1. rhombohedral Mg2Cd4ZnSe7 [R3m]: DFT (r2SCAN) unit-cell volume (hexagonal axes) 1142 Å³, number of atoms in the cell 42, volume per atom 27.20 Å³
2. triclinic UNbVO8 [P-1]: r2SCAN+rVV10 unit-cell volume 293.0 Å³, number of formula units Z 2, volume per atom 13.32 Å³